- (001)-oriented intermetallic Ni<sub>4</sub>Pt<sub>5</sub> surface (#12): r²SCAN surface energy 2.13 J/m²
- Tl4ICl3 (Cmmm): HSE06 calculated band gap 2.58 eV
- Mg2Rh5GeB2 (P4/mbm), (210) surface, ending in Mg over RhGe (out of Rh3Ge) and Mg and, on the other side, ending in Mg over 2 Rh (out of Rh3Ge) and Mg: r²SCAN mean surface energy 2.03 J/m², mean tensile surface stress averaged over directions 1.9 N/m
- intermetallic Ti<sub>2</sub>CoIn (#123): r²SCAN + spin-orbit coupling magnetic anisotropy constant -0.52 MJ/m³, magnetic anisotropy energy -0.21 meV per magnetic atom
- hexagonal Ru (0001)/tetragonal HgCdTe<sub>2</sub> (100) [zincblende (110)]: r²SCAN+rVV10 shortest distance across 2.65 Å, interface dipole 0.98 eV
- RuSi2 (P4/mmm): r²SCAN+SOC calculated band gap 0.00 eV
- InGa<sub>3</sub>AlSb<sub>5</sub> (indium gallium aluminum antimonide) (#8): PBEsol shear modulus (Hill average) 27.93 GPa, Young's modulus (Hill average) 70.54 GPa, Poisson's ratio (Hill average) 0.263, Vickers hardness (empirical estimate) 4.217 GPa, longitudinal speed of sound in a polycrystal 4.029 km/s, transverse speed of sound in a polycrystal 2.285 km/s
- Mg<sub>5</sub>Ta<sub>4</sub>O<sub>15</sub> (magnesium tantalum oxide) (#1): HSE06 calculated least direct gap 5.53 eV
- ScIn (P4/mmm): r²SCAN largest atomic moment 0.40 μB, magnetisation 0.00 T, size of the spin polarisation at Fermi level 0.00 %, lead of parallel spins over the best other order -4 meV per magnetic atom
- Bi<sub>2</sub>Co<sub>2</sub>O<sub>7</sub> (bismuth cobalt oxide) (#227): HSE06 calculated band gap 0.26 eV
- Mg<sub>2</sub>HgN<sub>2</sub> (magnesium mercury nitride) (#139): PBEsol formation energy -0.36 eV per atom
- CsRbInGaO<sub>4</sub> (#82): r²SCAN+D4 formation energy -1.85 eV per atom
- kieserite-type NiSeO<sub>4</sub>·H<sub>2</sub>O: r²SCAN+U shear modulus 30 GPa, Young's modulus 76 GPa
- (Mg<sub>0.619</sub>Ni<sub>0.381</sub>)<sub>2</sub>Si (#225), configurationally random alloy: r²SCAN (remark: The cell didn't keep the structure that is given, since its atoms moved up to 2.8 Å from their sites and it was strained by 13%, so its values are those of a distorted form) volume 16.0 Å³ per atom
- intermetallic Sc<sub>4</sub>PtCu<sub>3</sub> (#166): r²SCAN formation energy -0.56 eV per atom
- Ti<sub>6</sub>C<sub>2</sub>O<sub>3</sub>N (#12): r²SCAN colour CIELAB (L*) 83, colour CIELAB (a*) -4, colour CIELAB (b*) 12, colour CIELAB (C*) 13
- C14H9Cl2NO (P21): r²SCAN+rVV10 mean electron effective mass 4.80 electron masses
- SrTaSbO<sub>6</sub> (#149): BLYP mean electron effective mass 0.57 electron masses
- NaDyTi<sub>2</sub>O<sub>6</sub> (sodium dysprosium titanium oxide) (#31): r²SCAN+U bulk modulus 180 GPa
- Sc<sub>2</sub>WRu<sub>5</sub>B<sub>2</sub> (scandium tungsten ruthenium boride) (#127): r²SCAN mean Bader charge (Sc) 1.60 e, mean Bader charge (W) 0.68 e, mean Bader charge (Ru) -0.64 e, mean Bader charge (B) -0.35 e
- Ba3As14 (P21/c), P on As's site, site 4e at 0.34 0.72 0.72, in the growth that favours it most: r²SCAN+rVV10 with HSE06 band edges (remark: further charges may be stable) formation energy with Fermi level at valence band top (charge +2) 0.21 eV, formation energy with Fermi level at valence band top (charge 0) 0.05 eV
- MoNCl (#59): r²SCAN net magnetic moment 0.00 μB per atom
- Ba2CaMg3F12 (R-3m): r²SCAN shifted to the HSE06 gap onset of direct absorption at 1 per μm 9.10 eV, calculated onset above band gap 0.23 eV, onset of direct absorption at 10 per μm 9.63 eV, direct absorption at 589 nm 0.00 per μm, efficiency of an ideal solar cell 0.5 μm thick by direct absorption 0.0 %
- MgW2MoN6 (Cmcm): r²SCAN formation energy -0.27 eV per atom
- trigonal Ag<sub>2</sub>BaS<sub>2</sub> (0001)/trigonal HfS<sub>2</sub> (0001) interface: r²SCAN+rVV10 with HSE06 band edges valence offset (film less substrate) 0.98 eV, conduction offset (film less substrate) 1.12 eV
- La<sub>2</sub>ZnPdO<sub>6</sub> (lanthanum zinc palladium oxide) (#14), N at the O position, Wyckoff position 4e at (0.26, 0.71, 0.04): r²SCAN with HSE06 band edges transition level above valence band (+1/0) 1.34 eV, transition level below conduction band (+1/0) 1.59 eV, transition level above valence band (0/-1) 2.01 eV, transition level below conduction band (0/-1) 0.93 eV
- intermetallic YZrCo<sub>2</sub> (#123): PBEsol+DMFT largest lasting moment of a d shell in the paramagnet 0.388 μB, largest instantaneous moment of a d shell 1.470 μB, mass enhancement of the quasiparticles 1.659
- Ga<sub>2</sub>GeTe (#122), Ge vacancy defect: r²SCAN+rVV10 with HSE06 band edges transition level above valence band (0/-1) 0.37 eV, transition level below conduction band (0/-1) 0.77 eV, transition level above valence band (-1/-2) 0.59 eV, transition level below conduction band (-1/-2) 0.55 eV
- Sr4CaO5 (I4/m), (110) surface, ending in SrO over CaO, from the bulk band edges: HSE06 surface ionization energy 4.53 eV
- Ni<sub>3</sub>Cu<sub>2</sub>Ge<sub>2</sub> (nickel copper germanide) (#166): r²SCAN colour CIELAB (L*) 77, colour CIELAB (a*) -4, colour CIELAB (b*) 6, colour CIELAB (C*) 7
- intermetallic YScGa (#129), Sr at the Y position, substitution level 1/8: HISS density of states within about 0.4 eV of the Fermi level 0.708 states/eV per atom
- Co<sub>2</sub>Pt<sub>2</sub>PdMn<sub>2</sub>Ni (#12): r²SCAN net magnetic moment 1.70 μB per atom